First-principles data

- InGaAl2P4 (I-4): PET-MAD-S 1.6 (machine-learned potential) volume of the conventional unit cell (16 atoms) 346.2 Å³, volume per atom 21.64 Å³
- NiTe (R-3m): PBE+D3(BJ) volume of the conventional unit cell (hexagonal axes) 230.0 Å³, number of atoms in the cell 12
- Li6Mn2O5F3 (Cc): r2SCAN+U volume of the conventional unit cell (Z = 4) 539.5 Å³
- beta-PbO2 (P42/mnm): PET-OMat-S (machine-learned potential) volume of the conventional unit cell 89.08 Å³, number of atoms in the cell 6
- Pb3Si5 (Amm2): PET-MAD-S 1.6 (machine-learned potential) volume of the conventional unit cell 432.6 Å³, number of atoms in the cell 16
- SrFe2Se4 (I-4): r2SCAN volume of the conventional unit cell 386.5 Å³, number of formula units Z 2, volume per atom 27.61 Å³
- HfCrSn2 (Pbam): r2SCAN volume of the conventional unit cell (Z = 12) 973.0 Å³, volume per atom 20.27 Å³
- Hf3Cu2Zn3 (P-62m): r2SCAN volume of the conventional unit cell (Z = 1) 133.4 Å³
- Rb3BiSe4 (I-43m): PBEsol volume of the conventional unit cell (Z = 2) 559.0 Å³
- Cs3RbAu7Sn2 (R3m): r2SCAN volume of the conventional unit cell (hexagonal axes, Z = 3) 1223 Å³, volume per atom 31.37 Å³
- TiNbMo2O6 (R3): PBEsol (remark: doubtful) volume of the conventional unit cell (hexagonal axes, Z = 3) 318.7 Å³, volume per atom 10.62 Å³
- InGaAsSb (P2221): PBE volume of the conventional unit cell 238.5 Å³, number of formula units Z 2